DFT results

* Mo2WRu3Ni6 (space group No. 12): GGA-PBEsol cell volume (Z = 2) 295.5 Å³